DFT results

CdSiP2 [I-42d], at 2 GPa; r²SCAN; volumetric strain: -2.234 %
CoGe2NiSi2 [R3m, No. 160], under an applied pressure of 5 GPa; r²SCAN; volumetric strain: -3.019 %
Nb3Se2Te4 [P3m1, No. 156], under an applied pressure of 2 GPa; r2SCAN+rVV10; volumetric strain: -5.132 %
H6Mg2Sr [P4/mmm, No. 123], under an applied pressure of 12 GPa; r²SCAN; volumetric strain: -17.69 %